r2SCAN+rVV10 gives K3Ce2ThSe6 (C2/m) a principal component of the electric field gradient at the thorium site of 5.04 ×10²¹ V/m², an electric field gradient asymmetry η at the thorium nucleus of 0.01, a Th quadrupolar coupling constant C_Q (absolute value) of 379 MHz and a highest NQR transition frequency for Th of 114 MHz. DFT-r2SCAN predicts that LaScRuSi2 (I-4m2) has a principal component of the electric field gradient at the lanthanum site of -1.07 ×10²¹ V/m², an electric field gradient asymmetry η at the lanthanum nucleus of 0.00, a La quadrupolar coupling constant C_Q (absolute value) of 5.35 MHz, a highest NQR transition frequency for La of 1.15 MHz, a principal component of the electric field gradient at the scandium site of 1.36 ×10²¹ V/m² and an electric field gradient asymmetry η at the scandium nucleus of 0.00. r2SCAN+rVV10 predicts that Na3Sr2EuBiP2 (Amm2) has a principal component of the electric field gradient at the phosphorus site of -0.24 ×10²¹ V/m² and an electric field gradient asymmetry η at the phosphorus nucleus of 0.38. DFT-r2SCAN predicts that Li6SeO6 (R-3) has a principal component of the electric field gradient at the lithium site of -0.195 ×10²¹ V/m², an electric field gradient asymmetry η at the lithium nucleus of 0.63, a Li quadrupolar coupling constant C_Q (absolute value) of 0.188 MHz, a highest NQR transition frequency for Li of 0.100 MHz, a principal component of the electric field gradient at the selenium site of 0.26 ×10²¹ V/m² and an electric field gradient asymmetry η at the selenium nucleus of 0.00. DFT-r2SCAN predicts that Ca2MnAs2 (Cmc21) has a principal component of the electric field gradient at the manganese site of 2.19 ×10²¹ V/m², an electric field gradient asymmetry η at the manganese nucleus of 0.97, a Mn quadrupolar coupling constant C_Q (absolute value) of 17.5 MHz and a highest NQR transition frequency for Mn of 4.64 MHz. r2SCAN+U predicts that NiAu2GaO4 (P-3m1) has a principal component of the electric field gradient at the nickel site of -1.07 ×10²¹ V/m², a Ni quadrupolar coupling constant C_Q (absolute value) of 4.19 MHz, a highest NQR transition frequency for Ni of 2.12 MHz, a principal component of the electric field gradient at the gallium site of 3.66 ×10²¹ V/m² and an electric field gradient asymmetry η at the gallium nucleus of 0.08. DFT-r2SCAN predicts that Ca2ScSbO6 (P21/m) has a principal component of the electric field gradient at the scandium site of -5.96 ×10²¹ V/m², an electric field gradient asymmetry η at the scandium nucleus of 0.04, a Sc quadrupolar coupling constant C_Q (absolute value) of 31.7 MHz, a highest NQR transition frequency for Sc of 6.80 MHz, a principal component of the electric field gradient at the antimony site of 16.3 ×10²¹ V/m² and an electric field gradient asymmetry η at the antimony nucleus of 0.13. r2SCAN+U gives Ca2CoWO6 (R3) a principal component of the electric field gradient at the cobalt site of 9.81 ×10²¹ V/m², an electric field gradient asymmetry η at the cobalt nucleus of 0.00, a Co quadrupolar coupling constant C_Q (absolute value) of 99.6 MHz, a highest NQR transition frequency for Co of 21.3 MHz, a principal component of the electric field gradient at the tungsten site of 3.44 ×10²¹ V/m² and an electric field gradient asymmetry η at the tungsten nucleus of 0.00. r2SCAN+rVV10 predicts that C6O2F4 (P21/c) has a principal component of the electric field gradient at the oxygen site of -18.6 ×10²¹ V/m², an electric field gradient asymmetry η at the oxygen nucleus of 0.29, an O quadrupolar coupling constant C_Q (absolute value) of 11.5 MHz and a highest NQR transition frequency for O of 3.39 MHz. r2SCAN+rVV10 gives C14H16Cl2N4O4 (C2/c) a principal component of the electric field gradient at the chlorine site of -2.52 ×10²¹ V/m², an electric field gradient asymmetry η at the chlorine nucleus of 0.68, a Cl quadrupolar coupling constant C_Q (absolute value) of 4.98 MHz and a highest NQR transition frequency for Cl of 2.67 MHz. DFT-r2SCAN predicts that MgPd5Te (P4/mmm) has a principal component of the electric field gradient at the magnesium site of 0.00 ×10²¹ V/m². r2SCAN+rVV10 predicts that LuPSe4 (P-1) has a principal component of the electric field gradient at the lutetium site of -7.96 ×10²¹ V/m², an electric field gradient asymmetry η at the lutetium nucleus of 0.67, a Lu quadrupolar coupling constant C_Q (absolute value) of 672 MHz, a highest NQR transition frequency for Lu of 137 MHz, a principal component of the electric field gradient at the phosphorus site of -1.45 ×10²¹ V/m² and an electric field gradient asymmetry η at the phosphorus nucleus of 0.37. DFT-r2SCAN predicts that Rb2K4AuO (P1) has a principal component of the electric field gradient at the oxygen site of 0.45 ×10²¹ V/m², an electric field gradient asymmetry η at the oxygen nucleus of 0.34, an O quadrupolar coupling constant C_Q (absolute value) of 0.281 MHz and a highest NQR transition frequency for O of 0.083 MHz. DFT-r2SCAN predicts that Cs4SrPb3F12 (Im-3m) has a principal component of the electric field gradient at the cesium site of 0.35 ×10²¹ V/m², an electric field gradient asymmetry η at the cesium nucleus of 0.00, a Cs quadrupolar coupling constant C_Q (absolute value) of 0.029 MHz, a highest NQR transition frequency for Cs of 0.006 MHz, a principal component of the electric field gradient at the strontium site of 0.00 ×10²¹ V/m² and a principal component of the electric field gradient at the lead site of 2.18 ×10²¹ V/m². DFT-r2SCAN gives PuRuB2 (Pnma) a principal component of the electric field gradient at the ruthenium site of 10.9 ×10²¹ V/m², an electric field gradient asymmetry η at the ruthenium nucleus of 0.39, a Ru quadrupolar coupling constant C_Q (absolute value) of 121 MHz, a highest NQR transition frequency for Ru of 35.4 MHz, a principal component of the electric field gradient at the boron site of 0.36 ×10²¹ V/m² and an electric field gradient asymmetry η at the boron nucleus of 0.48. r2SCAN+rVV10 predicts that RbAgMnSe2 (Cmme) has a principal component of the electric field gradient at the manganese site of 3.01 ×10²¹ V/m², an electric field gradient asymmetry η at the manganese nucleus of 0.13, a Mn quadrupolar coupling constant C_Q (absolute value) of 24.0 MHz, a highest NQR transition frequency for Mn of 7.17 MHz, a principal component of the electric field gradient at the selenium site of 6.46 ×10²¹ V/m² and an electric field gradient asymmetry η at the selenium nucleus of 0.92. DFT-r2SCAN predicts that CoNi4Zn (P4/mmm) has a principal component of the electric field gradient at the cobalt site of -0.32 ×10²¹ V/m², an electric field gradient asymmetry η at the cobalt nucleus of 0.00, a Co quadrupolar coupling constant C_Q (absolute value) of 3.27 MHz, a highest NQR transition frequency for Co of 0.700 MHz, a principal component of the electric field gradient at the zinc site of -2.57 ×10²¹ V/m² and an electric field gradient asymmetry η at the zinc nucleus of 0.00. DFT-r2SCAN predicts that La2RhAg (R-3m) has a principal component of the electric field gradient at the lanthanum site of -1.64 ×10²¹ V/m², an electric field gradient asymmetry η at the lanthanum nucleus of 0.00, a La quadrupolar coupling constant C_Q (absolute value) of 8.16 MHz, a highest NQR transition frequency for La of 1.75 MHz, a principal component of the electric field gradient at the rhodium site of -1.79 ×10²¹ V/m² and an electric field gradient asymmetry η at the rhodium nucleus of 0.00. r2SCAN+rVV10 gives Na3In3USe8 (R-3m) a principal component of the electric field gradient at the sodium site of 0.24 ×10²¹ V/m², an electric field gradient asymmetry η at the sodium nucleus of 0.62, a Na quadrupolar coupling constant C_Q (absolute value) of 0.603 MHz, a highest NQR transition frequency for Na of 0.320 MHz, a principal component of the electric field gradient at the indium site of -1.59 ×10²¹ V/m² and an electric field gradient asymmetry η at the indium nucleus of 0.58. r2SCAN+rVV10 predicts that HgZn2Br6 (C2/c) has a principal component of the electric field gradient at the zinc site of -1.85 ×10²¹ V/m², an electric field gradient asymmetry η at the zinc nucleus of 0.88, a Zn quadrupolar coupling constant C_Q (absolute value) of 5.45 MHz and a highest NQR transition frequency for Zn of 1.47 MHz. r2SCAN+U+rVV10 predicts that LiMnIn2Cl5 (Cmc21) has a principal component of the electric field gradient at the lithium site of 0.093 ×10²¹ V/m², an electric field gradient asymmetry η at the lithium nucleus of 0.64, a Li quadrupolar coupling constant C_Q (absolute value) of 0.090 MHz, a highest NQR transition frequency for Li of 0.048 MHz, a principal component of the electric field gradient at the manganese site of 1.11 ×10²¹ V/m² and an electric field gradient asymmetry η at the manganese nucleus of 0.60. DFT-r2SCAN predicts that Ca3AgZn3 (C2/m) has a principal component of the electric field gradient at the silver site of 2.68 ×10²¹ V/m² and an electric field gradient asymmetry η at the silver nucleus of 0.94. DFT-r2SCAN predicts that Mg2Ni4C (I41/amd) has a principal component of the electric field gradient at the magnesium site of -0.72 ×10²¹ V/m², an electric field gradient asymmetry η at the magnesium nucleus of 0.07, a Mg quadrupolar coupling constant C_Q (absolute value) of 3.47 MHz, a highest NQR transition frequency for Mg of 1.04 MHz, a principal component of the electric field gradient at the carbon site of 0.06 ×10²¹ V/m² and an electric field gradient asymmetry η at the carbon nucleus of 0.00. DFT-r2SCAN gives PrBi2O4Cl (P4/mmm) a principal component of the electric field gradient at the bismuth site of -21.3 ×10²¹ V/m², an electric field gradient asymmetry η at the bismuth nucleus of 0.00, a Bi quadrupolar coupling constant C_Q (absolute value) of 218 MHz, a highest NQR transition frequency for Bi of 36.3 MHz, a principal component of the electric field gradient at the oxygen site of 7.65 ×10²¹ V/m² and an electric field gradient asymmetry η at the oxygen nucleus of 0.91. r2SCAN+rVV10 predicts that Rb2SnTe2Se (P-1) has a principal component of the electric field gradient at the tin site of -11.2 ×10²¹ V/m², an electric field gradient asymmetry η at the tin nucleus of 0.90, a principal component of the electric field gradient at the selenium site of -31.0 ×10²¹ V/m² and an electric field gradient asymmetry η at the selenium nucleus of 0.35. DFT-r2SCAN gives sulphohalite (Na6(SO4)2ClF) a principal component of the electric field gradient at the oxygen site of 13.5 ×10²¹ V/m², an electric field gradient asymmetry η at the oxygen nucleus of 0.00, an O quadrupolar coupling constant C_Q (absolute value) of 8.36 MHz, a highest NQR transition frequency for O of 2.51 MHz and a principal component of the electric field gradient at the fluorine site of 0.00 ×10²¹ V/m². DFT-r2SCAN gives Ni2Be4Si (P63mc) a principal component of the electric field gradient at the silicon site of 1.33 ×10²¹ V/m² and an electric field gradient asymmetry η at the silicon nucleus of 0.00. DFT-r2SCAN predicts that CoCr2SeS3 (Imm2) has a principal component of the electric field gradient at the selenium site of 3.17 ×10²¹ V/m² and an electric field gradient asymmetry η at the selenium nucleus of 0.06. r2SCAN+rVV10 gives NiSc7I12 (R-3) a principal component of the electric field gradient at the nickel site of -0.75 ×10²¹ V/m², an electric field gradient asymmetry η at the nickel nucleus of 0.05, a Ni quadrupolar coupling constant C_Q (absolute value) of 2.93 MHz and a highest NQR transition frequency for Ni of 1.46 MHz. r2SCAN+rVV10 gives Tl3Bi2InS6 (C2/m) a principal component of the electric field gradient at the bismuth site of 3.05 ×10²¹ V/m², an electric field gradient asymmetry η at the bismuth nucleus of 0.17, a Bi quadrupolar coupling constant C_Q (absolute value) of 31.1 MHz, a highest NQR transition frequency for Bi of 5.18 MHz, a principal component of the electric field gradient at the indium site of 2.46 ×10²¹ V/m² and an electric field gradient asymmetry η at the indium nucleus of 0.47. DFT-r2SCAN gives ZnGa2Sn2 (P4/mbm) a principal component of the electric field gradient at the zinc site of 7.43 ×10²¹ V/m², an electric field gradient asymmetry η at the zinc nucleus of 0.00, a Zn quadrupolar coupling constant C_Q (absolute value) of 21.9 MHz, a highest NQR transition frequency for Zn of 6.57 MHz, a principal component of the electric field gradient at the gallium site of -3.11 ×10²¹ V/m² and an electric field gradient asymmetry η at the gallium nucleus of 0.72. DFT-r2SCAN predicts that VFe2Pd8 (C2/m) has a principal component of the electric field gradient at the vanadium site of 1.65 ×10²¹ V/m², an electric field gradient asymmetry η at the vanadium nucleus of 0.46, a V quadrupolar coupling constant C_Q (absolute value) of 2.08 MHz, a highest NQR transition frequency for V of 0.436 MHz, a principal component of the electric field gradient at the iron site of -1.35 ×10²¹ V/m² and an electric field gradient asymmetry η at the iron nucleus of 0.29.